At the r2SCAN level, LiBa2Al(BF4)2F6 [R3] shows a net magnetic moment of 0.00 μB/formula unit. According to r2SCAN, As3Sc3Sr [P3m1] (remark: the magnetic order is undecided) has a total spin moment of 0.13 μB per formula unit. At the r2SCAN level, Pd8Si [I4/mmm] shows a total spin moment per formula unit of 0.00 μB. At the r2SCAN level, Sr3YFeN4 [P21/c] shows a net magnetic moment of 0.00 μB/formula unit. According to r2SCAN, CoCuNi2 [F-43m] (remark: another spin order may be lower) has a magnetic moment of 2.99 μB per formula unit. At the r2SCAN level, B2CaO6Si [P1] shows a total magnetic moment of 0.00 μB/formula unit. At the r2SCAN level, CoGaMn4N2 [P-6m2] shows a total magnetic moment of 0.00 μB per formula unit. At the r2SCAN level, Co4Fe [I4/m] shows a total spin moment of 10.52 μB per formula unit. According to r2SCAN+rVV10, CsP2PtRb [Cmcm] has a magnetic moment of 0.00 μB per formula unit. According to PBEsol, Al2NbTi [I4/mmm] has a magnetic moment of 0.00 μB/formula unit. According to r2SCAN+rVV10, AuSiTh [P-6m2] has a total magnetic moment of 0.00 μB per formula unit. At the r2SCAN level, LiNi2O6Os [Pmn21] shows a magnetic moment of 1.0 μB per formula unit.